botallackite (copper oxychloride), (1 2 1) slab, top layer 3 O, then H$_{3}$Cl, from the bulk band edges by r2SCAN+rVV10 -> surface ionization energy 5.9 eV
Ag$_{2}$BaGa$_{3}$ (Cmcm) by r²SCAN -> states at the Fermi level per eV per atom of its element (Ba 5d) 0.40, states at the Fermi level per eV per atom of its element (Ag 4d) 0.051, states at the Fermi level per eV per atom of its element (Ga 4s) 0.049, states at the Fermi level per eV per atom of its element (Ga 4p) 0.26